Simulation summary

rubidium cobalt titanium telluride RbCoTiTe3 (P21/m, No. 11) by r²SCAN+rVV10 → absolute local spin moment on Co including SOC 1.86 μB
C4H6O2N2 (P21/c, No. 14) by r²SCAN+rVV10 → O-site V_zz -13.0 ×10²¹ V/m², O quadrupolar asymmetry parameter η_Q 0.63, magnitude of e²qQ/h at the O site 8.04 MHz, highest O NQR frequency 2.26 MHz, N-site V_zz -6.92 ×10²¹ V/m², N quadrupolar asymmetry parameter η_Q 0.47
neodymium cobalt platinum oxide Nd2CoPtO6 (P21/c, No. 14) by r²SCAN+U → valence-band separation E_v1 − E_v2 within the VBM spin channel 0.00 eV
rubidium lead uranium oxide Rb4PbU3O12 (Im-3m, No. 229) by r²SCAN → formation energy relative to the convex hull 0.0 meV/atom, cohesive energy per atom 5.63 eV/atom, mass density 7.12 g/cm^3, formation energy per atom including spin-orbit coupling -2.827 eV/atom